First-principles data

monoclinic Cr2 Ga1 O8 Rb1 [No. 12] was studied in r2SCAN with HSE06 band edges (remark: only lower bounds), where its p-type doping limit above the VBM equals 1.23 eV and its EC − EF at the n-type dopability limit equals 0.13 eV.
monoclinic Cu2SiS3 [No. 9] was studied in r2SCAN shifted to the HSE06 gap, where its 589 nm refractive index for polarization 17° off the c-axis equals 2.93, its refractive index along the b axis at 589 nm equals 3.07 and its 589 nm refractive index along an indicatrix axis inclined at 47° to a equals 3.10.
Within r²SCAN, V6CrRh [Cmmm] is found to have a DOS at EF of 0.70 per eV per atom.
Within r²SCAN, tetragonal Ag1 As2 Y1 [No. 129] is found to have a bare Drude plasma energy of 4.96 eV, a minimum unscreened ħω_p over polarizations of 1.14 eV, a lowest plasmon energy of 15.12 eV, a percentage of solar radiation absorbed by an opaque slab of 46 %, a T_lum (film thickness 10 nm) of 34 % and a spectral width of the indefinite-permittivity range of 1.05 eV.